r2SCAN+rVV10 predicts that C13H15N3O2S in P-1 has an energy above hull of 246 meV/atom, a cohesive energy of 4.77 eV/atom and a density of 1.46 g/cm³.

DFT-r2SCAN predicts that Ru2SrSiP(103) in I4mm (top layer Ru, then P) has a work function of 3.6 eV.

DFT-r2SCAN gives Pt2Ca2P in C2/c a bulk modulus of 87 GPa.

HSE06 + SOC predicts that conduction electrons in Al4La2O9 in Pbam has a highest power factor over relaxation time (with a coefficient of at least 100 microvolt per K, 300 K) of 5.0 ×10¹⁰ W/(m K² s).

DFT-r2SCAN gives zircon VScO4(100) (top layer O, then ScVO2, from the bulk band edges) a surface electron affinity of 5.2 eV.

DFT-r2SCAN gives morinite (NaCa2Al2(PO4)2(OH)F4·2H2O) an isochoric specific heat at 298 K of 0.856 J/(g K).

r2SCANh gives Ti2Zr3Pb5O15 in Cm an electronic permittivity of 5.55.

DFT-r2SCAN predicts that NiTaB metallic glass (atomic ratio Ni:Ta:B = 50:15:35) (remark: a learned potential made the glass) has a Kubo-Greenwood resistivity at 300 K of 180 μΩ cm.